{"formula": "Na3(ClO4)(O2)", "sg": "P-42m, #111", "xc": "derived from G0W0 from HSE06", "one-shot GW bandgap correction ΔEg on top of HSE06 [eV]": 2.12}